Calculations on MnPtBe2 in Fm-3m with r2SCAN yield a M_tot of 3.49 μB per formula unit. With PBE+U, we obtain for Li2PtMnF7 in Imma (remark: another spin order may be lower) a M_tot of 4.75 μB per formula unit. Calculations on PbRuO3 in Pm-3m with r2SCAN (remark: another spin order may be lower) yield a M_tot of 2.12 μB per formula unit. With r2SCAN+rVV10, we obtain for K2PdP2 in Cmcm a M_tot of 0.00 μB per formula unit.